Calculated properties

We ran r2SCAN+U on La₂MoO₆Sr [#14] and found that its volume of the unit cell (20 atoms) is 299.2 Å³ and its volume per atom is 14.96 Å³.
When AgAl4 [P-6m2] is calculated with PET-MAD-S 1.6 (machine-learned potential), the volume of the conventional unit cell is 162.7 Å³ and the number of atoms in the cell is 10.
We ran revPBE on HfRh [#221] and found that its unit cell volume (Z = 1) is 35.64 Å³.
When lithium metaborate [#4] is calculated with DFT-r2SCAN, the cell volume is 74.88 Å³ and the number of atoms in the cell is 8.
We ran DFT-r2SCAN on AsCaO₅Sb [#19] and found that its unit cell volume is 476.8 Å³, its number of formula units Z is 4 and its volume per atom is 14.90 Å³.
When Ca₂Na₃O₈Ti₃ [#166] is calculated with DFT-r2SCAN, the cell volume (hexagonal axes, 48 atoms) is 556.3 Å³ and the volume per atom is 11.59 Å³.
When Ir₁₆Si₃₁ [#217] is calculated with DFT-r2SCAN, the conventional cell volume is 1446 Å³ and the number of formula units Z is 2.
When Co₂Ge₄NiPt [#6] is calculated with DFT-r2SCAN, the unit cell volume (8 atoms) is 110.9 Å³ and the volume per atom is 13.86 Å³.
When MoO₄Sr₂ [#64] is calculated with r2SCAN+U, the unit cell volume is 810.9 Å³ and the number of atoms in the cell is 56.
When CrIrTa₂ [#123] is calculated with BLYP, the unit-cell volume (Z = 1) is 64.95 Å³.
We ran DFT-r2SCAN on BaAu6Zn12 [R-3m] and found that its volume of the conventional unit cell (hexagonal axes, Z = 3) is 1031 Å³.
We ran DFT-PBE on Al₁₃Mn₆Pd₇ [#148] and found that its unit cell volume (hexagonal axes) is 1121 Å³ and its number of formula units Z is 3.